First-principles data

Task: estimate the DFT (r2SCAN) result for beta1-NdMg3 (remark: 4f moments left out).
Answer: magnetic moment 0.00 μB per atom